Calculated properties

DFT-r2SCAN run on Sr3Ag7Zn2 (No. 166) finished: states at the Fermi level per eV per atom of its element (Sr 4d) = 0.92, states at the Fermi level per eV per atom of its element (Ag 4d) = 0.063, states at the Fermi level per eV per atom of its element (Zn 3d) = 0.008
DFT-HSE06 run on anorpiment (arsenic trisulfide), P incorporated on the S sublattice (P_S), site 2i at 0.31 0.78 0.62 finished: transition level above valence band (+1/0) = 1.06 eV, transition level below conduction band (+1/0) = 1.58 eV, transition level above valence band (0/-1) = 1.23 eV, transition level below conduction band (0/-1) = 1.40 eV
DFT-r2SCAN run on Ca4Zn (No. 114) finished: reflectance (450 nm) = 64 %, reflectance (550 nm) = 71 %, reflectance (633 nm) = 75 %, reflectance (650 nm) = 76 %
DFT-r2SCAN run on Rb2Hg(CO3)2 (No. 12) finished: energy above hull = 15 meV/atom, cohesive energy = 4.61 eV/atom, density = 4.55 g/cm³, formation energy with spin-orbit coupling = -1.491 eV/atom